Hf2FePtSb2 (space group I-42d) was studied in r2SCAN meta-GGA, where its bulk-to-shear modulus ratio equals 2.01, its compressional wave velocity equals 4.63 km s⁻¹, its transverse wave speed c_T equals 2.53 km s⁻¹, its average elastic wave velocity v_m equals 2.82 km s⁻¹, its Debye temperature equals 310 K and its κ_L,min equals 0.73 W/m·K.
Zr3Fe20B6 (space group Fm-3m) was studied in r2SCAN meta-GGA, where its volume per atom equals 11.2 A^3/atom.